DFT results

crystal & symmetry & theory & ε″ (interband, 0.5 eV) & ε″ (interband, 0.75 eV) & ε″ (interband, 1 eV) & ε″ (interband, 1.25 eV) & ε″ (interband, 1.5 eV) & ε″ (interband, 2 eV) \\
\hline
CoPtTe4 & C2/m & r²SCAN+rVV10 & 20 & 24 & 27 & 29 & 29 & 23 \\